DFT results

BaCuP (Cmcm) by r2SCAN+rVV10 → Ba-5d N(EF) per eV per Ba atom 0.004, Cu-3d N(EF) per eV per Cu atom 0.003, P-3p N(EF) per eV per P atom 0.014
Ti₄Ta₂Nb₅ (P1̄) by DFT-r2SCAN → Ti-3d N(EF) per eV per Ti atom 1.56, Ta-5d N(EF) per eV per Ta atom 0.97, Nb-4d N(EF) per eV per Nb atom 1.10